SrCrO2 [Cmcm, orthorhombic]; r2SCAN+U+rVV10; unit-cell volume (Z = 4) 231.5 Å³; volume per atom 14.47 Å³
In6PSb5 [C2/m, monoclinic]; DFT (PBEsol); conventional cell volume (24 atoms) 630.7 Å³
Sr6Ge2O [P21/c]; r2SCAN+rVV10; conventional cell volume 559.8 Å³; number of atoms in the cell 18
TaWCo6 [P-6m2, hexagonal]; PET-MAD-S 1.6 (machine-learned potential); cell volume (Z = 1) 91.32 Å³
InSiGe2C3N [Pm]; HSE06 hybrid DFT; unit cell volume (Z = 1) 97.58 Å³
IrSbTe [Pmn2_1, orthorhombic]; r2SCAN+rVV10; volume of the conventional unit cell 137.8 Å³; number of formula units Z 2
HfGa2-type TiAl2; DFT (PBE); volume of the conventional unit cell (24 atoms) 383.8 Å³
MgS (magnesium sulphide) [R3m, rhombohedral]; r2SCAN meta-GGA; unit-cell volume (hexagonal axes) 680.7 Å³; number of atoms in the cell 30